Calculated properties

CuAu-ordered CuAlSe2 (P-4m2) | DFT (LDA) | structural energy difference relative to the I-42d form: 62.71 meV atom⁻¹